Task: estimate the r2SCAN+rVV10 result for a-Zr$_{13.8}$Al$_{8.9}$Hf$_{8.9}$Y$_{3.9}$O$_{64.5}$ (remark: a learned potential made the glass).
Answer: density 6.150 g/cm³, Young's modulus 149.241 GPa, mean coordination of the cations 6.153, mean bond length 2.095 Å and formation energy -3.604 eV/atom

Q: What does DFT-r2SCAN give for SrSn$_{2}$Se$_{5}$ (P2$_{1}$/m, #11)?
A: The density is 5.29 g/cm³, the energy above competing phases is 46 meV/atom and the cohesive energy is 3.49 eV/atom.

Task: estimate the DFT-r2SCAN result for TiNb4S8 (R3m).
Answer: density 4.79 g/cm³, energy above competing phases -18 meV/atom, cohesive energy 5.58 eV/atom and states at Fermi level 0.08 per eV per atom

Q: What does r2SCAN+rVV10 give for orthorhombic silicon diselenide?
A: The density is 3.68 g/cm³, the energy above competing phases is 15 meV/atom and the cohesive energy is 3.90 eV/atom.
When it is measured, the density is 3.65 g/cm³. When SiSe2 (phase not stated) is measured, the cohesive energy is 3.61 eV per atom (heats of formation).